Simulation summary

At the r2SCAN level, intermetallic Pd2AgAu (space group I4/mmm) shows a DOS at the Fermi level (SOC included) of 0.45 per eV per atom.
At the r2SCAN level, intermetallic CoRu5Ir6 (space group Immm) shows a DOS at the Fermi level (SOC included) of 0.91 per eV per atom and a cohesive energy with SOC of 6.14 eV per atom.